formula, symmetry, functional, result
La2MgTe5Zn, Cmc2_1, r2SCAN+rVV10, unit-cell volume (36 atoms) 1075 Å³
B2NbTa, Pmc2_1, SG4, unit-cell volume 89.40 Å³; number of formula units Z 2